Calculated properties

r2SCAN+D3(BJ) gives BNbO4 (F-43m, no. 216) a conventional cell volume of 437.0 Å³ and a number of atoms in the cell of 24.
r2SCAN+SOC predicts that La4Au3Ge (Pmm2, no. 25) has a conventional cell volume of 221.4 Å³, a number of atoms in the cell of 8 and a volume per atom of 27.68 Å³.
PET-OMAD-S+D3(BJ) (machine-learned potential) gives Zn3InAlS6 (R3m, no. 160) a conventional cell volume (hexagonal axes) of 638.4 Å³, a number of formula units Z of 3 and a volume per atom of 19.34 Å³.
DFT (r2SCAN) gives CrCoB (Pnma, no. 62) a conventional cell volume of 110.5 Å³, a number of atoms in the cell of 12 and a volume per atom of 9.210 Å³.